{"compound": "TiNi9Si2", "space_group": "P4/mmm, No. 123", "method": "DFT (r2SCAN)", "unit cell volume [Å³]": 128.6, "number of formula units Z": 1}
{"compound": "MgRh6SiP3", "space_group": "P-6m2", "method": "r2SCAN+rVV10", "unit-cell volume (Z = 1) [Å³]": 150.4}
{"compound": "Sm2MoMn3Ge4", "space_group": "C222, No. 21", "method": "DFT (r2SCAN)", "cell volume V [Å³]": 373.4, "number of atoms in the cell": 20}
{"compound": "Ti5AlSb2", "space_group": "I4/mcm", "method": "DFT (r2SCAN)", "unit cell volume (Z = 4) [Å³]": 569.6}
{"compound": "Rb2NiPdF6", "space_group": "P63/mmc, No. 194", "method": "r2SCAN+U", "unit cell volume [Å³]": 609.2, "number of formula units Z": 4}
{"compound": "monoclinic KCrF3", "method": "PET-OMat-S (machine-learned potential)", "conventional cell volume [Å³]": 309.0, "number of formula units Z": 4}
{"compound": "Cs2GeF6", "space_group": "Fm-3m, No. 225", "method": "DFT (r2SCAN)", "cell volume [Å³]": 718.7, "number of formula units Z": 4}
{"compound": "Sr2Y2AgAuSe6", "space_group": "Amm2", "method": "DFT (r2SCAN)", "unit cell volume (Z = 2) [Å³]": 615.6, "volume per atom [Å³]": 25.65}
{"compound": "Hf2Au", "space_group": "I4/mmm, No. 139", "method": "r2SCAN-L", "cell volume V [Å³]": 123.1, "number of atoms in the cell": 6}
{"compound": "orthorhombic CaTiO3", "method": "DFT (LDA)", "unit cell volume [Å³]": 214.6, "number of atoms in the cell": 20}
{"compound": "Ti4FeAu", "space_group": "P4/mmm, No. 123", "method": "DFT (r2SCAN)", "volume of the conventional unit cell (6 atoms) [Å³]": 93.04}
{"compound": "LaAu2ScO4", "space_group": "C2/m, No. 12", "method": "DFT (r2SCAN)", "conventional cell volume (16 atoms) [Å³]": 264.9}
{"compound": "CdPtNiPb", "space_group": "F-43m, No. 216", "method": "LAK", "conventional cell volume (Z = 4) [Å³]": 304.7}
{"compound": "TiAgZn2", "space_group": "Fm-3m, No. 225", "method": "PBEsol+SOC", "unit-cell volume [Å³]": 237.5, "number of formula units Z": 4, "volume per atom [Å³]": 14.84}
{"compound": "white tin (Sn)", "method": "GFN1-xTB (tight binding)", "conventional cell volume (4 atoms) [Å³]": 88.92, "volume per atom [Å³]": 22.23}
{"compound": "Al4GeAs2Se", "space_group": "I-42m, No. 121", "method": "hybrid DFT (HSE06)", "remark": "doubtful: two programs disagree under PBEsol", "unit cell volume [Å³]": 373.7, "number of atoms in the cell": 16}